At the DFT-LDA level, Bi2O3 [R-3c] shows a unit cell volume (hexagonal axes, 30 atoms) of 461.0 Å³.
At the optB88-vdW level, Bi7O5F11 [No. 5] shows a unit-cell volume (Z = 2) of 694.1 Å³ and a volume per atom of 15.09 Å³.
According to PET-OMat-S (machine-learned potential), TaMnAl2 [No. 123] has a volume of the unit cell of 60.17 Å³ and a number of formula units Z of 1.
According to WC, Tl3AsSe3 [R3m] has a conventional cell volume (hexagonal axes) of 596.8 Å³ and a number of formula units Z of 3.
According to PBE+D3(BJ), TlGaSeTe [No. 187] has a unit cell volume of 241.4 Å³, a number of atoms in the cell of 8 and a volume per atom of 30.18 Å³.
At the DFT (r2SCAN) level, Li2Ti2O5 [No. 37] shows a volume of the conventional unit cell of 495.4 Å³, a number of formula units Z of 4 and a volume per atom of 13.76 Å³.
According to DFT-LDA, Zn2SSe [No. 8] has a volume of the unit cell (16 atoms) of 323.6 Å³.
According to DFT (r2SCAN), Sc2Ni4BCSi2 [No. 38] has a volume of the conventional unit cell (20 atoms) of 231.0 Å³.
According to DFT (r2SCAN), Pt4Ge [No. 114] has a unit cell volume of 156.5 Å³ and a number of atoms in the cell of 10.
At the DFT (r2SCAN) level, Cu6AsN [No. 225] shows a unit-cell volume of 575.8 Å³ and a number of formula units Z of 4.
At the DFT (r2SCAN) level, LiCuAl2Se4 [No. 121] shows a unit cell volume of 353.8 Å³ and a number of formula units Z of 2.
At the hybrid DFT (HSE06) level, Al3N2As [No. 36] shows a unit cell volume (24 atoms) of 320.8 Å³ and a volume per atom of 13.37 Å³.
At the DFT (PBEsol) level, Mg3Pd13Si2 [No. 123] shows a volume of the conventional unit cell of 269.8 Å³, a number of atoms in the cell of 18 and a volume per atom of 14.99 Å³.
At the DFT (PBEsol) level, Hf2As2S [No. 164] shows a unit-cell volume of 105.7 Å³ and a number of atoms in the cell of 5.
At the PET-OMat-S (machine-learned potential) level, CuAl2-type Ta2Ni shows a volume of the unit cell of 187.5 Å³ and a number of formula units Z of 4.
At the GFN1-xTB (tight binding) level, InB3N3As [No. 156] shows a unit cell volume of 103.8 Å³, a number of formula units Z of 1 and a volume per atom of 12.98 Å³.
At the DFT (r2SCAN) level, Tm2IrGa3 [No. 194] shows a unit-cell volume of 455.3 Å³ and a number of formula units Z of 4.
According to PBE+D3(BJ), alpha-SnO [No. 129] has a conventional cell volume of 69.95 Å³ and a number of atoms in the cell of 4.
At the r2SCAN+U level, NaBiFeNbO6 [R3] shows a unit cell volume (hexagonal axes) of 372.9 Å³ and a number of formula units Z of 3.
According to r2SCAN+U, FeGeO3 [No. 10] has a unit cell volume (10 atoms) of 141.1 Å³.
At the DFT-LDA level, TaRuIrCo [No. 47] shows a cell volume V (4 atoms) of 53.53 Å³ and a volume per atom of 13.38 Å³.
According to PET-OMat-S (machine-learned potential), Ba2Cu3NiP8 [No. 115] has a unit cell volume (14 atoms) of 264.5 Å³ and a volume per atom of 18.89 Å³.
According to HSE12s, ScMg2Cu2 [P-1] has a unit-cell volume (5 atoms) of 95.10 Å³ and a volume per atom of 19.02 Å³.
According to DFT (r2SCAN), ScThN2 [No. 166] has a unit cell volume (hexagonal axes) of 172.7 Å³, a number of formula units Z of 3 and a volume per atom of 14.39 Å³.
At the SevenNet-l3i5 (machine-learned potential) level, Sn2HfRuO6 [No. 12] shows a cell volume of 261.2 Å³ and a number of atoms in the cell of 20.
At the r2SCAN+rVV10 level, BaSnN2 [No. 19] shows a unit cell volume of 290.7 Å³, a number of formula units Z of 4 and a volume per atom of 18.17 Å³.
At the EAM (force field) level, Fe10CoPt [P-1] shows a cell volume V (Z = 1) of 138.4 Å³ and a volume per atom of 11.53 Å³.
At the DFT (r2SCAN) level, YbNi4As2 [No. 136] shows a cell volume V (14 atoms) of 192.4 Å³.
At the SOGGA level, SrEuAu2P2 [Imm2] shows a unit cell volume of 513.5 Å³ and a number of atoms in the cell of 24.
At the r2SCAN+rVV10 level, AuGa5Te8 [No. 111] shows a unit-cell volume (14 atoms) of 426.7 Å³ and a volume per atom of 30.48 Å³.
At the DFT (r2SCAN) level, Li3Lu2ScS6 [No. 162] shows a unit cell volume (12 atoms) of 229.6 Å³.
According to DFT (r2SCAN), NiSiSe [No. 198] has a unit cell volume (Z = 4) of 184.7 Å³ and a volume per atom of 15.39 Å³.